DFT results

| crystal | symmetry | case | method | remark | formation enthalpy [eV per atom] | experiment |
|---|---|---|---|---|---|---|
| Ca2InGaF8 | P2/m | - | DFT-r2SCAN | - | -3.30 | - |
| tetragonal ordered GaP0.8Sb0.2 | I-4m2 | - | DFT-HSE06 | - | -0.42 | - |
| monoclinic SnC3Si6 | Cm | - | PET-OMAD-S (machine-learned potential) | - | 0.29 | - |
| tetragonal MgScIr4Ga2 | P4/mmm | - | DFT-PBEsol | - | -0.62 | - |
| C54 TiGe2 | - | - | DFT-r2SCAN | - | -0.39 | - |
| hexagonal YC | P-6m2 | - | DFT-r2SCAN | - | 0.25 | - |
| Hf3TiBi4 | Pmmn | sheet, 1 layer | HSE06+D3(BJ) | doubtful: it includes the strain energy of another functional's geometry | -0.01 | - |
| tetragonal Ga2GeTe | I-42d | - | HSEsol | - | -0.23 | - |
| orthorhombic Ca2Rh4Sn3 | Cmce | - | DFT-r2SCAN | - | -0.65 | - |
| rhombohedral CsK2LaI6 | R3 | - | DFT-HSE06 | - | -1.77 | - |
| rhombohedral Ti8NbV15O56 | R3 | - | DFT-r2SCAN | - | -2.76 | - |
| monoclinic Fr2SnS4 | C2/m | - | r2SCAN+rVV10 | - | -0.95 | - |
| orthorhombic BrI | Cmcm | initial space group Cmcm | RPA@r2SCAN | doubtful: it includes the strain energy of another functional's geometry | -0.18 | BrI (Cmc21): formation enthalpy -10.5 kJ/mol, or -0.0544 eV/atom (298 K) |
| Y2Co3Ru | R-3m | - | DFT-r2SCAN | - | -0.17 | - |
| FeB-type MnB | - | - | HSEsol | - | -0.20 | formation enthalpy -75.3 kJ/mol (orthorhombic, 298.15 K) |
| orthorhombic CoNi2Sn2 | Pnma | - | DFT-r2SCAN | - | -0.09 | - |
| hexagonal V4InGaC2 | P-6m2 | - | DFT-r2SCAN | - | -0.51 | - |
| monoclinic InGaB2As4 | Cm | - | r2SCAN-L | - | -0.03 | - |
| FeVO4-II | - | - | r2SCAN+U | - | -2.07 | FeVO4 (P-1): formation enthalpy -277.72 kcal/mol (298 K) |
| rhombohedral Ba3AgSbO6 | R-3c | - | DFT-r2SCAN | - | -2.28 | - |
| tetragonal Rh2CoGa | P4/mmm | - | DFT-r2SCAN | - | -0.34 | - |
| cubic TiTa3N4 | Pm-3m | - | DFT-r2SCAN | - | -1.24 | - |
| tetragonal Pa2NiC2 | I4/mmm | - | DFT-r2SCAN | - | -0.55 | - |
| orthorhombic Li2Pt5Si3 | Cmc21 | - | DFT-r2SCAN | - | -0.77 | - |